DFT results

Q: What does DFT-r2SCAN give for Pd₄PtSn₁₀ (R3̄m)?
A: The average volume of palladium atoms by Bader partitioning is 21.0 Å³, the average volume of platinum atoms by Bader partitioning is 24.8 Å³ and the average volume of tin atoms by Bader partitioning is 23.1 Å³.

Task: estimate the DFT-r2SCAN result for Y₆C₂Se₂S (C2/m).
Answer: average volume of yttrium atoms by Bader partitioning 18.4 Å³, average volume of carbon atoms by Bader partitioning 21.7 Å³, average volume of selenium atoms by Bader partitioning 31.4 Å³ and average volume of sulfur atoms by Bader partitioning 26.5 Å³

Task: estimate the DFT-r2SCAN result for CaLa₄Y₁₅ (P4/mmm).
Answer: average volume of calcium atoms by Bader partitioning 18.3 Å³, average volume of lanthanum atoms by Bader partitioning 38.0 Å³ and average volume of yttrium atoms by Bader partitioning 34.8 Å³

Task: estimate the DFT-r2SCAN result for CaCuSi (Imm2).
Answer: average volume of calcium atoms by Bader partitioning 13.2 Å³, average volume of copper atoms by Bader partitioning 18.0 Å³ and average volume of silicon atoms by Bader partitioning 23.5 Å³

Q: What does DFT-r2SCAN give for CaNi₃Zn₂ (P6/mmm)?
A: The average volume of calcium atoms by Bader partitioning is 13.1 Å³, the average volume of nickel atoms by Bader partitioning is 15.5 Å³ and the average volume of zinc atoms by Bader partitioning is 13.8 Å³.

Task: estimate the DFT-r2SCAN result for NiIrCuSn (F4̄3m).
Answer: average volume of nickel atoms by Bader partitioning 11.9 Å³, average volume of iridium atoms by Bader partitioning 19.1 Å³, average volume of copper atoms by Bader partitioning 11.0 Å³ and average volume of tin atoms by Bader partitioning 14.4 Å³

Task: estimate the r2SCAN+rVV10 result for Rb4Bi3SbSe8 (R-3m).
Answer: average volume of rubidium atoms by Bader partitioning 28.4 Å³, average volume of bismuth atoms by Bader partitioning 24.0 Å³, average volume of antimony atoms by Bader partitioning 22.9 Å³ and average volume of selenium atoms by Bader partitioning 36.5 Å³

Task: estimate the DFT-r2SCAN result for KGa(CO₃)₂ (R3̄).
Answer: average volume of potassium atoms by Bader partitioning 19.4 Å³, average volume of gallium atoms by Bader partitioning 6.8 Å³, average volume of carbon atoms by Bader partitioning 3.2 Å³ and average volume of oxygen atoms by Bader partitioning 14.2 Å³

Task: estimate the DFT-r2SCAN result for EuV₂Al₂₀ (Fd3̄m).
Answer: average volume of europium atoms by Bader partitioning 18.4 Å³, average volume of vanadium atoms by Bader partitioning 14.9 Å³ and average volume of aluminum atoms by Bader partitioning 16.4 Å³

Q: What does DFT-r2SCAN give for SrInGa3 (Cmcm)?
A: The average volume of strontium atoms by Bader partitioning is 19.9 Å³, the average volume of indium atoms by Bader partitioning is 26.3 Å³ and the average volume of gallium atoms by Bader partitioning is 24.1 Å³.

Q: What does DFT-r2SCAN give for Ca₂IrGa₁₂ (P4/mmm)?
A: The average volume of calcium atoms by Bader partitioning is 14.6 Å³, the average volume of iridium atoms by Bader partitioning is 23.2 Å³ and the average volume of gallium atoms by Bader partitioning is 19.6 Å³.

Task: estimate the DFT-r2SCAN result for Mg₄IrCu (I422).
Answer: average volume of magnesium atoms by Bader partitioning 8.0 Å³, average volume of iridium atoms by Bader partitioning 48.8 Å³ and average volume of copper atoms by Bader partitioning 27.1 Å³

Task: estimate the DFT-r2SCAN result for Hf₃IrAl₃Si₂ (P6̄2m).
Answer: average volume of hafnium atoms by Bader partitioning 14.6 Å³, average volume of iridium atoms by Bader partitioning 32.7 Å³, average volume of aluminum atoms by Bader partitioning 7.0 Å³ and average volume of silicon atoms by Bader partitioning 25.4 Å³

Task: estimate the DFT-r2SCAN result for BaMgPtGa₂ (Imm2).
Answer: average volume of barium atoms by Bader partitioning 26.0 Å³, average volume of magnesium atoms by Bader partitioning 7.5 Å³, average volume of platinum atoms by Bader partitioning 32.5 Å³ and average volume of gallium atoms by Bader partitioning 23.9 Å³

Q: What does r2SCAN+rVV10 give for Cd₃In₂Se₆ (R3)?
A: The average volume of cadmium atoms by Bader partitioning is 21.8 Å³, the average volume of indium atoms by Bader partitioning is 21.3 Å³ and the average volume of selenium atoms by Bader partitioning is 34.8 Å³.

Task: estimate the DFT-r2SCAN result for FeCu₃ (P4/mmm).
Answer: average volume of iron atoms by Bader partitioning 11.5 Å³ and average volume of copper atoms by Bader partitioning 11.7 Å³